Simulation summary

formula	symmetry	system	method	remark	strain normal to the (0001) plane [%]
ScAgSe2	P-3m1	-0.75% biaxial strain in the (0001) plane	DFT (PBEsol)	-	0.694
wurtzite germanium carbide	-	+1% biaxial strain in the (0001) plane	DFT (PBEsol)	-	-0.230
YKS2	R-3m	-1.5% biaxial strain in the (0001) plane	DFT (PBEsol)	-	0.999
Zn2SSe	P3m1	+1.6% biaxial strain in the (0001) plane	DFT (PBEsol)	-	-0.980
GaSrGeH	P3m1	+1.5% biaxial strain in the (0001) plane	DFT (PBEsol)	-	-0.947
aluminum nitride (AlN)	-	+0.5% biaxial strain in the (0001) plane	DFT (PBEsol)	-	-0.301
SiSn	P-6m2	+0.75% biaxial strain in the (0001) plane	DFT (r2SCAN)	-	-0.223
hexagonal zinc(II) sulfide	-	+1% biaxial strain in the (0001) plane	DFT (PBEsol)	-	-0.631
AlGaN2	R3m	-1.6% biaxial strain in the (0001) plane	DFT (PBEsol)	-	0.675
TaWS2Se2	P3m1	-3% biaxial strain in the (0001) plane	PBE+D3(BJ)	-	0.849
AlBAs2	R3m	-0.75% biaxial strain in the (0001) plane	DFT (PBEsol)	-	0.291
nickeline (nickel arsenide)	P63/mmc	-2% biaxial strain in the (0001) plane	DFT (PBEsol)	-	2.056
magnesium germanium nitride (MgGeN2)	P3m1	+1.6% biaxial strain in the (0001) plane	DFT (PBEsol)	-	-0.785
alpha-titanium	P63/mmc	+0.8% biaxial strain in the (0001) plane	DFT (PBEsol)	-	-0.698
kotulskite (PdTe)	P63/mmc	+1.5% biaxial strain in the (0001) plane	DFT (PBEsol)	-	-1.385
AlInN2	P3m1	+1.6% biaxial strain in the (0001) plane	DFT (PBEsol)	-	-0.938
Al2CaSi2	P-3m1	+2% biaxial strain in the (0001) plane	DFT (PBE)	-	-1.197
hexagonal lanthanum(III) chloride	-	-3% biaxial strain in the (0001) plane	DFT (PBEsol)	-	2.630
ZnMgO2	P3m1	+0.75% biaxial strain in the (0001) plane	DFT (PBEsol)	-	-0.974
alpha-GeTe	R3m	+2% biaxial strain in the (0001) plane	DFT (r2SCAN)	-	-2.002
ZnKSb	P-6m2	+1.5% biaxial strain in the (0001) plane	DFT (PBEsol)	-	-0.435
gallium(III) nitride (GaN)	-	-2% biaxial strain in the (0001) plane	DFT (PBEsol)	doubtful	1.027
β-sodium azide	-	-0.8% biaxial strain in the (0001) plane	DFT (r2SCAN)	-	0.334
PtRb2C2	P-3m1	-1.5% biaxial strain in the (0001) plane	DFT (PBEsol)	-	0.093